Computed values

Task: estimate the PET-OMAD-S (machine-learned potential) result for MgHg3Te4 (I-42m, tetragonal).
Answer: unit cell volume 548.6 Å³ and number of formula units Z 2

Q: What does r2SCAN meta-GGA give for Sr3Ir2Ga9 (Immm, orthorhombic)?
A: The unit cell volume (28 atoms) is 572.0 Å³.

Task: estimate the DFT (PBEsol) result for ordered Sc0.8In0.2N (I4/m, tetragonal).
Answer: unit cell volume 229.5 Å³ and number of atoms in the cell 20

Task: estimate the r2SCAN+rVV10 result for Rb3Bi2Br9 (P321).
Answer: unit cell volume 519.1 Å³, number of atoms in the cell 14 and volume per atom 37.08 Å³

Task: estimate the GFN1-xTB (tight binding) result for bct Sn (I4/mmm, tetragonal).
Answer: unit cell volume (2 atoms) 39.59 Å³

Task: estimate the vdW-DF3-opt2 result for LiW2N4H3 (R3m, rhombohedral).
Answer: unit cell volume (hexagonal axes) 262.5 Å³ and number of atoms in the cell 30

Task: estimate the DFT (PBE) result for TaNbO5 (P21/m).
Answer: unit cell volume (Z = 2) 197.5 Å³

Q: What does LAK give for MoCu2Al (P4/mmm, tetragonal)?
A: The unit cell volume (Z = 1) is 55.33 Å³.

Task: estimate the r2SCAN+rVV10 result for TlSn2Cl5 (I4/mcm, tetragonal).
Answer: unit cell volume (32 atoms) 868.5 Å³

Task: estimate the revPBE+D3 result for kagome FeGe.
Answer: unit cell volume 83.10 Å³ and number of atoms in the cell 6

Q: What does r2SCAN0 give for spinel FeCr2S4 (Fd-3m)?
A: The unit cell volume is 1017 Å³ and the number of formula units Z is 8.

Q: What does DFT (PBE) give for Ni7Pt2Al7 (R-3m, rhombohedral)?
A: The unit cell volume (hexagonal axes) is 609.1 Å³ and the number of atoms in the cell is 48.